First-principles data

| Compound | Symmetry | Functional | Remark | Result |
|---|---|---|---|---|
| V2(SO4)3 | R-3 | r2SCAN+U | - | largest atomic moment 1.57 μB; magnetisation 0.21 T; lead of parallel spins over the best other order 1 meV per magnetic atom |
| Ag2ZnCoS3 | C2 | r2SCAN+rVV10 | - | largest atomic moment 2.27 μB; magnetisation 0.00 T; lead of parallel spins over the best other order -108 meV per magnetic atom |
| NiP2O6 | C2/c | r2SCAN+U | - | largest atomic moment 1.75 μB; magnetisation 0.00 T; lead of parallel spins over the best other order -1 meV per magnetic atom |
| VO(SeO3) | P21/c | r2SCAN+U | the magnetic order is undecided | largest atomic moment 0.72 μB; magnetisation 0.15 T; lead of parallel spins over the best other order -1 meV per magnetic atom |
| SrCa2LaNiFeNb2O12 | Cc | DFT (r2SCAN) | - | largest atomic moment 3.77 μB; magnetisation 0.00 T; lead of parallel spins over the best other order -98 meV per magnetic atom |
| Ti4Pd | I4/mmm | DFT (r2SCAN) | - | largest atomic moment 0.81 μB; magnetisation 0.00 T; size of the spin polarisation at Fermi level 0.00 %; lead of parallel spins over the best other order -30 meV per magnetic atom |
| Fe5Ga2Si | R-3m | DFT (PBEsol) | - | largest atomic moment 2.38 μB; magnetisation 0.00 T; size of the spin polarisation at Fermi level 0.00 %; lead of parallel spins over the best other order -11 meV per magnetic atom |
| La4Ga3Ge | Pmm2 | DFT (r2SCAN) | the magnetic order is undecided | largest atomic moment 0.17 μB; magnetisation 0.07 T; size of the spin polarisation at Fermi level 43 % |
| TiNb2O4 | P-1 | r2SCAN+U | - | largest atomic moment 0.72 μB; magnetisation 0.00 T; size of the spin polarisation at Fermi level 0.00 % |
| K4RuGe | P4/nmm | DFT (r2SCAN) | - | largest atomic moment 0.06 μB; magnetisation 0.01 T; size of the spin polarisation at Fermi level 2 % |
| Ca2U2O7 | Fd-3m | DFT (r2SCAN) | - | largest atomic moment 0.87 μB; magnetisation 0.00 T; lead of parallel spins over the best other order -4 meV per magnetic atom |
| Cu20GeO12(AsO4)7 | P1 | r2SCAN+U | the magnetic order is undecided | largest atomic moment 0.71 μB; magnetisation 0.04 T; lead of parallel spins over the best other order -7 meV per magnetic atom |
| BiTi8O7 | Cmmm | DFT (r2SCAN) | the magnetic order is undecided | largest atomic moment 0.29 μB; magnetisation 0.05 T; size of the spin polarisation at Fermi level 26 %; lead of parallel spins over the best other order 1 meV per magnetic atom |
| KFeSe2 | C2/c | DFT (r2SCAN) | - | largest atomic moment 3.51 μB; magnetisation 0.00 T; lead of parallel spins over the best other order -370 meV per magnetic atom |
| Mn2VI6 | Pnnm | r2SCAN+U+rVV10 | - | largest atomic moment 4.60 μB; magnetisation 0.00 T; lead of parallel spins over the best other order -9 meV per magnetic atom |
| Gd2W3O12 | Pbcn | DFT (r2SCAN) | the magnetic order is undecided | largest atomic moment 6.86 μB; magnetisation 0.00 T; lead of parallel spins over the best other order 0.0 meV per magnetic atom |